Simulation summary

ZnSe [F-43m], Mg migration by the interstitial mechanism, zinc-blende, charge +2 by HSE06 -> migration barrier in all three dimensions 0.81 eV
CaLaIrGe2 [#12] by r2SCAN -> interband part of Im ε(ω) at a photon energy of 3 eV 11, interband part of Im ε(ω) at a photon energy of 5 eV 8.1
Fe6Pt4NiPd [#139] by PET-OMat-S (machine-learned potential) -> bulk elastic modulus 157 GPa
PdAl2 [#225] by r2SCAN -> formation energy per atom -0.6 eV per atom
Zr2PdPtAl2 [#187] by r2SCAN -> Fermi-level DOS projected onto Zr 4d orbitals (per eV per Zr atom) 0.86, Fermi-level DOS projected onto Pd 4d orbitals (per eV per Pd atom) 0.21, Fermi-level DOS projected onto Pt 5d orbitals (per eV per Pt atom) 0.26, Fermi-level DOS projected onto Al 3p orbitals (per eV per Al atom) 0.42
Nb14S5 [#62] by r2SCAN -> calculated band gap 0.0 eV
MgAgAs-type ScAuSn by r2SCAN -> hydrostatic pressure coefficient of the energy gap 5.7 meV/GPa, calculated dE_g/d ln V -0.58 eV, calculated change in the smallest direct energy gap per unit volumetric strain -2.56 eV, inverse volume compressibility 101 GPa
Ti4FeZn [P4/mmm] by r2SCAN -> elastic shear modulus 67.2 GPa, elastic modulus 173 GPa, Poisson ratio 0.29, ρ 5.75 g/cc, inverse volume compressibility 137 GPa, Ranganathan–Ostoja-Starzewski anisotropy index 0.68